Within PET-OMat-S+D3(BJ) (machine-learned potential), Mg2VBr6 (C2/m) is found to have a volume of the unit cell (Z = 2) of 465.2 Å³.

Within r²SCAN, Co4Si3P (R3) is found to have a volume of the unit cell (hexagonal axes) of 252.2 Å³ and a number of atoms in the cell of 24.

Sc3TiPd4 (P4/mmm) was studied in r²SCAN, where its volume of the unit cell equals 139.1 Å³ and its number of atoms in the cell equals 8.

Within r²SCAN, orthorhombic Gd2Mo3O12 is found to have a volume of the unit cell (Z = 4) of 1163 Å³ and a volume per atom of 17.11 Å³.